Computed values

| crystal | symmetry | case | functional | electron band mass [m₀] |
|---|---|---|---|---|
| Li₂BaSiO₄ | I-42m | -2% biaxial strain in the (100) plane | r2SCAN | 0.63 |
| Mg₄N₂Se | Cmcm | - | r2SCAN | 0.19 |